Computed values

We ran DFT (r2SCAN) on La2VAgN (space group P4/mmm) and found that its V$_{zz}$(La) is -17.5 ×10²¹ V/m², its quadrupole asymmetry parameter for lanthanum is 0.11, its magnitude of e²qQ/h at the La site is 87.0 MHz, its highest NQR transition frequency for La is 18.6 MHz, its V$_{zz}$(V) is -16.0 ×10²¹ V/m² and its quadrupole asymmetry parameter for vanadium is 0.00.
When orthorhombic LiMnSnS$_4$ (space group Imma) is calculated with DFT (r2SCAN), the sulfur 3p band centre (filled states only, valence band top at zero) is -2.86 eV.
When InSiS3 (space group P-31m) is calculated with optB86b-vdW, the formation energy per atom is -0.63 eV/atom.
We ran r2SCAN+rVV10 on trigonal WMo$_3$Te$_2$Se$_2$S$_4$ (space group P3m1) (at T = 600 K) (remark: metallic, and in good metals electrons carry most of the heat; the lattice part leaves out scattering by electrons, so may be too high) and found that its phononic part of the thermal conductivity for heat flow along the crystallographic a axis is 29 W/(m·K), its κ$_L$,b is 29 W/(m·K) and its κ$_{ph}$ ∥ c is 0.46 W/(m·K).
We ran DFT (PBEsol) on Ti3SnN (space group P4/mmm) and found that its crystal density is 6.38 g/cm^3, its energy relative to competing phases is 106 meV per atom and its density of states at the Fermi energy is 1.24 per eV per atom.
When trigonal In$_4$Ga$_2$As$_3$Sb$_3$ (space group P3m1) is calculated with optB86b-vdW (remark: doubtful: it includes the strain energy of another functional's geometry), the formation energy per atom is -0.08 eV/atom.
When cubic TiRuIrIn (space group F-43m) is calculated with DFT (r2SCAN), the cell volume per atom is 15.5 Å3/atom.
When the hexagonal ErCuSn (20-21) surface (space group P6$_3$/mmc) (terminated by half a layer of Er over Sn) is calculated with DFT (r2SCAN), the specific surface energy is 1.39 J/m^2.
We ran DFT (r2SCAN) on CsCl-type CoBe and found that its minimum cobalt–beryllium bond distance d$_{min}$ is 2.23 Å.
We ran HSE06 with spin–orbit coupling on mobile electrons in tetragonal double perovskite Sr$_2$GaSbO$_6$ and found that its S (900 K, doping 1e+18 cm⁻³) is -477 μV/K, its S (900 K, doping 1e+19 cm⁻³) is -282 μV/K and its S (900 K, doping 1e+20 cm⁻³) is -113 μV/K.
We ran DFT (r2SCAN) on Sc2ZrNi9 (space group P63/mmc) and found that its N(E$_F$) is 0.84 per eV per atom.
When orthorhombic V$_2$O$_3$F (space group Amm2) is calculated with r2SCAN+U shifted to the HSE06 gap, the index of refraction along a at a wavelength of 589 nm is 3.19, the refractive index along the b axis at 589 nm is 3.43 and the n (E ∥ c, λ = 589 nm) is 3.01.
We ran DFT (r2SCAN) on monoclinic SrNiPdBi$_2$ (space group P2$_1$/m) and found that its reflectivity (450 nm) is 35 %, its reflectivity (550 nm) is 36 %, its reflectivity (633 nm) is 54 % and its reflectivity (650 nm) is 56 %.
When orthorhombic V$_2$Ni$_3$B$_2$ (space group Cmmm) is calculated with DFT (r2SCAN), the nearest-neighbour B–B distance is 1.73 Å, the minimum nickel–boron bond distance d$_{min}$ is 2.11 Å, the minimum vanadium–boron bond distance d$_{min}$ is 2.23 Å and the nearest-neighbour Ni–Ni distance is 2.44 Å.
When monoclinic BiAlSe$_2$ (space group C2/c) is calculated with r2SCAN+rVV10, the reflectivity (450 nm) is 38 %, the reflectivity (550 nm) is 41 %, the reflectivity (633 nm) is 33 % and the reflectivity (650 nm) is 33 %.
We ran DFT (r2SCAN) on orthorhombic Gd$_2$CuO$_4$ (space group Cmce) (at T = 600 K) and found that its median mean free path of heat carriers is 5.9 nm, its median v$_g$ of heat-carrying phonons is 2.8 km s⁻¹ and its median relaxation time of heat-carrying phonons is 2.2 ps.